{"compound": "barium strontium indium nitride BaSr₃In₄N₄", "space_group": "I4mm, #107", "method": "PBEsol", "electronic density of states near the Fermi level (within about 0.4 eV) [states/eV per atom]": 0.204, "Voigt–Reuss–Hill shear modulus [GPa]": 34.19, "Young's modulus (Voigt–Reuss–Hill average) [GPa]": 86.55, "highest zone-center phonon frequency of the computed cell [cm⁻¹]": 585.8, "enthalpy of mixing ΔH_mix from the P4/nmm end members SrInN and BaInN [meV atom⁻¹]": 14.56, "polycrystalline Poisson's ratio ν (Hill average)": 0.266}